C3H4LiN7O in P-1, electrons; r²SCAN + SOC; Seebeck coefficient at 300 K (doping 1e+18 per cm³) -581 μV/K; Seebeck coefficient at 300 K (doping 1e+19 per cm³) -384 μV/K; Seebeck coefficient at 300 K (doping 1e+20 per cm³) -195 μV/K; Seebeck coefficient at 300 K (doping 1e+21 per cm³) -43 μV/K